compound & symmetry & case & experimental value & method & remark & result \\
\hline
amorphous Ge0.21Sb0.29S0.5 & - & - & - & r²SCAN & a learned potential made the glass & static relative permittivity 17.117 \\
Ba2 Sb2 Zn1 & #72 & - & - & r2SCAN with spin–orbit coupling & The undoped crystal's own electrons and holes change the coefficient by 10 μV/K or more up to 10¹⁹ per cm³ at 600 K and up to 10¹⁹ at 900 K, and the second set's often at heavier doping and lower temperature too. Those values hang on the gap, and on giving electrons and holes the same relaxation time. r2SCAN usually makes a gap too narrow. HSE06 gives these bands a gap of 0.58 eV & undoped electrical conductivity over relaxation time along the c axis at 300 K 0.00061 ×10¹⁸ per Ω m s; undoped electrical conductivity over relaxation time along the c axis at 600 K 0.10 ×10¹⁸ per Ω m s; undoped electrical conductivity over relaxation time along the c axis at 900 K 0.81 ×10¹⁸ per Ω m s \\
Ba2 Fe1 O6 Sc1 & #225 & - & - & r2SCAN+U & - & shortest Fe–O distance 1.89 Å; shortest Sc–O distance 2.11 Å; shortest Ba–O distance 2.83 Å \\
F1 Li1 & - & - & static permittivity 9.1 (single crystal, 293 to 298 K, at 10 GHz) & GGA-PBEsol & - & static εr 9.4 \\
Hf2 N1 & #164 & - & - & optPBE-vdW & - & density of states within about 0.2 eV of the Fermi energy 0.789 states/eV per atom; avg. Fermi velocity vF 3.079 10⁵ m/s \\
AcHgO6I & P312 & neutral H interstitial, 27-atom cell & - & TASK & - & M_tot per cell 1 μ_B; maximum atom-resolved spin moment 0.168 μ_B \\
Cr1 Mo1 Sc2 & #99 & - & - & r²SCAN & - & V/N 18.7 A^3/atom \\
As3 Cu11 & #38 & - & - & r²SCAN & - & E_f 0.05 eV atom⁻¹ \\
Ag1 Bi1 Ca1 & #186 & antisite Ca on the Ag sublattice (CaAg), in the growth that favours it most & - & r2SCAN+rVV10 with HSE06 band edges & - & defect formation energy at mid-gap 1.49 eV \\
LaCoB & P4/nmm & - & - & r2SCAN+rVV10 & - & magnetization M 0.13 μ_B/atom \\
Cs2 Ni1 O3 & #63 & - & - & r2SCAN+U & - & bulk modulus 31 GPa \\
Al12 Ti1(1131) slab & #65 & - & - & r²SCAN & on (1 13 1), next to Al & final-state energy for N2 dissociation onto adjacent sites (r2SCAN) -3.22 eV \\
AgAuS4 & P2/c & - & - & r²SCAN & - & Ag-projected ⟨ωph⟩ 69 cm-1; Au-projected ⟨ωph⟩ 108 cm-1; S-projected ⟨ωph⟩ 260 cm-1 \\
delafossite CuCrO2(1-102)/cubic GeTe(100) interface & - & - & - & r2SCAN+rVV10 with HSE06 band edges & - & barrier height for holes going from the film to the substrate -1.05 eV; barrier height for electrons going from the substrate to the film 1.93 eV \\
orthorhombic CsO4I & Pnma & (001) surface, 7.2 Å film & - & PET-OMat-S (machine-learned potential) & - & surface energy σ 0.08 J m⁻² \\
Ba2 Ge2 Sr1 Zn2 & #166 & - & - & r2SCAN+rVV10 & - & net magnetic moment of the monolayer 1.96 μB per formula unit; overall nucleus-to-nucleus thickness of the 2D sheet 9.08 Å; layer strain upon isolation from the bulk 0.3 %; repeat distance per layer in the bulk 13.44 Å; shortest interlayer contact distance d_min 4.96 Å \\